Simulation summary

DFT (r2SCAN) run on orthorhombic Zn₁₀MgSr (#47) finished: average Bader charge of Sr = 1.30 e, average Bader charge of Mg = 1.55 e, average Bader charge of Zn = -0.29 e